| formula | symmetry | functional | magnetic moment [μB per formula unit] |
|---|---|---|---|
| Br4 K1 Sc1 | P2/c | r2SCAN | 0.00 |